According to r²SCAN, CrRhAs2 (Pmn21, orthorhombic) has a nearest neighbours (Cr–As) of 2.45 Å and a nearest neighbours (Rh–As) of 2.47 Å. According to r²SCAN, Sr2PdPtAl4 (Amm2, orthorhombic) has a unscreened plasma energy of free electrons of 4.24 eV, a least unscreened plasma energy over polarisations of 3.45 eV, a lowest plasmon of 12.69 eV, a plasmonic quality −ε1/ε2 at 633 nm of 0.56, a sunlight absorbed by an opaque piece of 41 % and a daylight through a 10 nm film of 45 %. According to r2SCAN with spin–orbit coupling, TlSrPS4 (Pnma, orthorhombic) has a valence spin splitting of 0.00 meV, a valence spin splitting coefficient α of 0.00 eV Å, a conduction spin splitting of 0.00 meV and a conduction spin splitting coefficient α of 0.00 eV Å. At the r²SCAN level, Ba3SrAg4Se6 (Cm, monoclinic) shows a lowest optical phonon at the zone centre (negative if imaginary) of 36.12 cm⁻¹. According to B1WC, KMgTlSiTe4 (I222, orthorhombic) has a computed widest gap near the Fermi level of 2.443 eV and a computed gap between filled and empty levels of 2.443 eV. At the r²SCAN level, Pt5Zn4Ga (P4/mmm, tetragonal) shows an electrons per atom (filled shells, Pt 5d) of 9.2, a band centre from the Fermi level (filled shells, Pt 5d) of -3.67 eV, an electrons per atom (filled shells, Zn 3d) of 10, a band centre from the Fermi level (filled shells, Zn 3d) of -7.52 eV, an electrons per atom (filled shells, Ga 4s) of 1.0 and a band centre from the Fermi level (filled shells, Ga 4s) of -8.53 eV. According to r²SCAN, Am2ClF6 (C2/m, monoclinic) has a magnetisation of 0.94 T and a spin polarisation at Fermi level of 100 %. At the HSE level, Rb2BaGeTe4 (P213, cubic) shows a computed band gap of 1.65 eV.